## AgCuPt3K in No. 191
DFT-r2SCAN results
density: 11.99 g/cm³
cohesive energy: 4.24 eV/atom
states at Fermi level: 0.76 per eV per atom

## LiRhF4 in P21/c
DFT-r2SCAN results
density: 4.70 g/cm³
energy above competing phases: 13 meV/atom
cohesive energy: 4.02 eV/atom

## Rb2SiAs2 in No. 72
r2SCAN+rVV10 results
density: 3.66 g/cm³
energy above competing phases: -94 meV/atom
cohesive energy: 3.10 eV/atom

## BeHPO4·H2O in Cc
DFT-r2SCAN results
density: 2.18 g/cm³
energy above competing phases: 8 meV/atom
cohesive energy: 4.77 eV/atom

## IrRhLa2 in No. 38
DFT-r2SCAN results
density: 10.01 g/cm³
cohesive energy: 5.86 eV/atom
states at Fermi level: 0.26 per eV per atom

## PbSiO3 (lead metasilicate) in No. 19
DFT-PBE results
density: 5.65 g/cm³
energy above competing phases: 10 meV/atom
cohesive energy: 5.52 eV/atom
experimental value: PbSiO3 (alamosite, P2/c): density 6.32 g/cm³ (calculated from unit cell, X-ray)

## Fe4ScB8 in No. 71
DFT-r2SCAN results
density: 5.40 g/cm³
energy above competing phases: 157 meV/atom
cohesive energy: 5.82 eV/atom
states at Fermi level: 0.31 per eV per atom

## Sn2KCl5 in No. 140
r2SCAN+rVV10 results
density: 3.50 g/cm³
energy above competing phases: -16 meV/atom
cohesive energy: 3.32 eV/atom

## BiBaO2Br in No. 12
vdW-DF3-opt2 results
density: 6.60 g/cm³
energy above competing phases: 31 meV/atom

## Au2Ac in No. 139
DFT-r2SCAN results
density: 13.12 g/cm³
energy above competing phases: 121 meV/atom
cohesive energy: 4.25 eV/atom
states at Fermi level: 0.48 per eV per atom

## KCdSb in P63/mmc
DFT-PBE results
density: 4.19 g/cm³
energy above competing phases: 6 meV/atom
cohesive energy: 1.84 eV/atom
states at Fermi level: 0.01 per eV per atom

## β-zinc metaphosphate
r2SCAN+rVV10 results
density: 3.22 g/cm³
energy above competing phases: 31 meV/atom
cohesive energy: 5.11 eV/atom
experimental value: ZnP2O6 (amorphous): density 2.88 g/cm³ (melt-quenched glass)